First-principles data

* rhombohedral YMn4Se8 [R-3m]: r2SCAN meta-GGA conventional cell volume (hexagonal axes) 950.0 Å³, number of formula units Z 3
* orthorhombic Li2ScInTe4 [Fdd2]: r2SCAN meta-GGA conventional cell volume 1702 Å³, number of atoms in the cell 64
* hexagonal InTe [P6_3/mmc]: PET-OMAD-S+D3(BJ) (machine-learned potential) conventional cell volume (8 atoms) 263.2 Å³, volume per atom 32.91 Å³
* rhombohedral Ba3NiO4 [R-3c]: DFT (PBEsol) conventional cell volume (hexagonal axes) 855.2 Å³, number of formula units Z 6, volume per atom 17.82 Å³
* orthorhombic ScYPt2 [Amm2]: PET-MAD-S 1.6 (machine-learned potential) conventional cell volume 162.9 Å³, number of atoms in the cell 8
* ZnGa2SiN4 [I-4]: HSEsol conventional cell volume (Z = 2) 169.0 Å³
* ordered Hf0.5Zr0.5O2 [P2_1]: HSE06 hybrid DFT conventional cell volume 134.5 Å³, number of atoms in the cell 12
* BaNiTeO6 [P312]: r²SCAN+U conventional cell volume 129.0 Å³, number of atoms in the cell 9
* rhombohedral C3Si2 [R3m]: MEAM (force field) conventional cell volume (hexagonal axes, Z = 6) 263.4 Å³
* Ce2RuFeSi2 [P-4m2]: DFT (PBEsol) conventional cell volume 110.1 Å³, number of atoms in the cell 6
* Sr2NbTiO6 [I4/m]: SevenNet-0 (machine-learned potential) conventional cell volume (Z = 2) 258.1 Å³, volume per atom 12.90 Å³
* cubic SrRh2 [Fd-3m]: r2SCAN meta-GGA conventional cell volume (24 atoms) 455.0 Å³, volume per atom 18.96 Å³
* tetragonal Sr4CaZn [P4/mmm]: DFT (PBEsol) conventional cell volume (Z = 1) 249.4 Å³
* monoclinic CoC4 [C2/m]: r²SCAN+rVV10 conventional cell volume 74.40 Å³, number of atoms in the cell 10
* hexagonal Ag2ReI6 [P-62m]: r²SCAN+rVV10 conventional cell volume 579.6 Å³, number of atoms in the cell 18, volume per atom 32.20 Å³
* tetragonal Y4RuCo [I422]: PET-OMat-S (machine-learned potential) conventional cell volume 286.6 Å³, number of formula units Z 2, volume per atom 23.88 Å³
* trigonal CaIr2P2 [P3_121]: r2SCAN meta-GGA conventional cell volume 267.3 Å³, number of formula units Z 3
* hexagonal LuIn2 [P6/mmm]: DFT (PBEsol) conventional cell volume 70.38 Å³, number of atoms in the cell 3
* rhombohedral K2LuTlI6 [R3]: DFT (PBEsol) conventional cell volume (hexagonal axes) 1335 Å³, number of atoms in the cell 30
* RbScSbH [P3m1]: r2SCAN meta-GGA conventional cell volume 125.5 Å³, number of formula units Z 1
* monoclinic Li4O(O2) [C2/m]: r2SCAN meta-GGA conventional cell volume 118.7 Å³, number of formula units Z 2, volume per atom 8.480 Å³
* tetragonal Sr2ZrO2Se2 [I4/mmm]: HSE06 hybrid DFT conventional cell volume (14 atoms) 287.4 Å³
* monoclinic Sr19SiO20 [P2_1]: r2SCAN meta-GGA conventional cell volume 1374 Å³, number of formula units Z 2
* hexagonal Zn2Bi [P6/mmm]: SevenNet-0 (machine-learned potential) conventional cell volume (Z = 1) 67.08 Å³
* cubic ScIrCu6 [Fm-3m]: r²SCAN+SOC conventional cell volume (32 atoms) 412.9 Å³
* cubic LiMgHgBi [F-43m]: PET-OMat-S (machine-learned potential) conventional cell volume (16 atoms) 371.7 Å³, volume per atom 23.23 Å³
* Cu2HgGeTe2Se2 [C2]: r²SCAN+rVV10 conventional cell volume 407.2 Å³, number of formula units Z 2
* orthorhombic MgRh4Ga3 [Cmmm]: DFT (PBEsol) conventional cell volume 217.7 Å³, number of formula units Z 2
* rhombohedral GeS [R3m]: DFT-LDA conventional cell volume (hexagonal axes, 6 atoms) 113.3 Å³
* orthorhombic CoMoSi4 [Cmmm]: DFT (PBEsol) conventional cell volume (12 atoms) 152.3 Å³
* hexagonal YIrP [P-6m2]: vdW-DF3-opt1 conventional cell volume 55.49 Å³, number of formula units Z 1
* rhombohedral Ga2Al3PBi4 [R3m]: DFT-LDA conventional cell volume (hexagonal axes) 866.0 Å³, number of formula units Z 3, volume per atom 28.87 Å³